crystal	space group	system	functional	remark	formation energy [eV/atom]	expt.
cubic CaAuCu₄	F-43m	-	MS2	doubtful: it includes the strain energy of another functional's geometry	-0.18	-
tetragonal K₆MgSi₈	I-42m	-	r2SCAN	-	0.00	-
triclinic Cu₂V₆O₁₅	P-1	-	r2SCAN	-	-2.29	-
monoclinic RbBa₂P₅O₁₅	Pc	-	revPBE	-	-2.33	-
GdTa0.125Nb0.875O4	C2/c	random alloy	r2SCAN	-	-3.42	-
rhombohedral LiAuF₆	R-3	-	r2SCAN	-	-1.64	-
triclinic LiSrCuCl₅F	P1	-	HSE06	-	-1.65	-
monoclinic Tl₃CaPu₂Te₆	C2/m	-	r²SCAN+rVV10	-	-1.05	-
tetragonal Au₂RuSn	P4/mmm	-	r2SCAN	-	0.11	-
trigonal Sr₂ZnH₆	P-3m1	-	SevenNet-0 (machine-learned potential)	-	-0.38	-
monoclinic In₃Al₂N₃As₂	Cm	-	WC	doubtful: it includes the strain energy of another functional's geometry	-0.28	-
monoclinic ZrCl₄	P2/c	-	PBE+D3	-	-1.93	formation enthalpy -980.5 kJ/mol (single crystal, 298 K)